Within r2SCAN, quasi-harmonic to first order, at constant pressure, with the electrons' part, if any, CoTi4S8 (C2/m) is found to have a heat capacity at constant pressure at 300 K by r2SCAN of 298 J/(mol K).
Within PBEsol+DMFT, CoPd₄Al₅ (P4/mmm, No. 123) is found to have an electronic heat capacity coefficient γ of 14.34 mJ/(mol K²).
Ba₃BiO₆ (P2₁/c, No. 14) was studied in r2SCAN, where its energy above hull equals 70 meV/atom, its cohesive energy equals 4.68 eV/atom, its states at Fermi level equals 0.39 per eV per atom, its unenhanced Sommerfeld coefficient equals 9.2 mJ/(mol K²), its density equals 6.47 g/cm³ and its formation energy with spin-orbit coupling equals -2.088 eV/atom.
Sr₄Pt₃P (Pmm2, No. 25) was studied in r2SCAN, where its energy above hull equals 52 meV/atom, its cohesive energy equals 4.43 eV/atom, its states at Fermi level equals 0.31 per eV per atom, its unenhanced Sommerfeld coefficient equals 5.84 mJ/(mol K²), its density equals 7.48 g/cm³ and its formation energy with spin-orbit coupling equals -0.937 eV/atom.
Within r2SCAN, Hf2V2Rh (I4/mmm) is found to have an energy above hull of 37 meV/atom, a cohesive energy of 5.89 eV/atom, a states at Fermi level of 0.77 per eV per atom, an unenhanced Sommerfeld coefficient of 9.10 mJ/(mol K²), a density of 11.11 g/cm³ and a formation energy with spin-orbit coupling of -0.398 eV/atom.
AgMg2GeSe4 (I-42m) was studied in r2SCAN+rVV10, where its energy above hull equals 138 meV/atom, its cohesive energy equals 3.44 eV/atom, its states at Fermi level equals 0.34 per eV per atom, its unenhanced Sommerfeld coefficient equals 6.48 mJ/(mol K²) and its density equals 4.30 g/cm³.
Within r2SCAN, Ba(OH)Br (Pnma) is found to have an isochoric heat capacity (50 K) of 35.2 J/(mol K), an isochoric heat capacity (100 K) of 54.4 J/(mol K), an isochoric heat capacity (200 K) of 73.2 J/(mol K), an isochoric heat capacity (298 K) of 81.6 J/(mol K), an isochoric heat capacity (600 K) of 88.8 J/(mol K) and an isochoric heat capacity (1000 K) of 91.6 J/(mol K).
Within r2SCAN, K₂PdPuO₆ (I4/mmm, No. 139) is found to have an energy above hull of 92 meV/atom, a cohesive energy of 4.42 eV/atom, a states at Fermi level of 0.30 per eV per atom, an unenhanced Sommerfeld coefficient of 7.0 mJ/(mol K²), a density of 5.75 g/cm³ and a formation energy with spin-orbit coupling of -1.867 eV/atom.